DFT results

[r2SCAN meta-GGA] AlZr2Sc in I4/mmm, tetragonal: L* = 81, redness (a*) = 3, b* coordinate in CIELAB colour space = 1, chroma in the CIE L*a*b* colour space = 3
[r²SCAN+rVV10] C14H18Br2HgN2 in P-1, triclinic: mean atoms-in-molecules (AIM) charge on N = -1.33 e, mean atoms-in-molecules (AIM) charge on H = 0.05 e, mean atoms-in-molecules (AIM) charge on Hg = 0.76 e, mean atoms-in-molecules (AIM) charge on C = 0.14 e, mean atoms-in-molecules (AIM) charge on Br = -0.47 e
[PET-MAD-S 1.6 (machine-learned potential)] HgCu2GeSTe3 in Cm, monoclinic, (010) face, t_film = 4.2 Å: surface energy σ = 0.35 J m-2
[HSE06 hybrid DFT] Zn2In2RhVO9 in C2/m: enthalpy of formation = -1.60 eV/atom
[r²SCAN+rVV10] HgCs2GeTe4 in I-42m, tetragonal: computed energy band gap = 0.71 eV
[HSE06 hybrid DFT] V2HfO6 in C2/m, monoclinic: computed energy band gap = 2.96 eV
[r2SCAN meta-GGA] AuAg2La2 in Amm2, orthorhombic: enthalpy of formation = -0.47 eV/atom
[r2SCAN meta-GGA] Sr3LaY3O9 in R3: minimum optical phonon frequency ω_min at the Γ point (imaginary modes negative) = 63.02 1/cm, mean electronic dielectric constant ε∞ = 3.697, directionally averaged long-wavelength refractive index = 1.923, Δn (ne − no) = 0.018
[mTASK] Ni4VHf in Pmmn, orthorhombic, same cell size and shape as VMoNi4: DOS within ~0.4 eV of EF = 0.729 states/eV per atom
[r²SCAN+U] MnCrSb2O8 in Cmmm, at 300 K: median mean free path of heat-carrying phonons = 49 nm, median group velocity vg of the heat carriers = 3.8 km/s, median τ of heat-carrying phonons = 13 ps
[HSE06 hybrid DFT] NbTiCa2O6 in P2_1/m, monoclinic: computed smallest direct gap = 1.21 eV
[the relaxation of a second structure type (r²SCAN)] RhNiAs in P4/nmm, tetragonal: change in DFT band gap on going to the half-Heusler structure = 0.00 eV, [V(half-Heusler) − V(initial)]/V(initial) = 2.0 %
[r2SCAN meta-GGA] InAgSe2 in R-3m, rhombohedral: interband part of Im ε(ω) at a photon energy of 3 eV = 18, interband part of Im ε(ω) at a photon energy of 5 eV = 8.3
[r2SCAN meta-GGA] WTa in Fd-3m, cubic, dilute Al solute (remark: it replaces Ta): enthalpy of dissolution per solute atom at saturation = 0.86 eV, ΔV on adding the solute = -2.2 Å³ per solute atom
[r²SCAN+rVV10] La6Sb3As2P in C2/m, monoclinic: density of states at the Fermi level with spin-orbit coupling = 0.08 per eV per atom
[r2SCAN meta-GGA] NbTiS3 in R-3, rhombohedral: largest local moment = 0.88 μ_B, μ0M = 0.00 T, spin polarization ratio at the Fermi energy (absolute value) = 0.00 %, FM stabilisation energy against the most favourable competing order = -8 meV per magnetic atom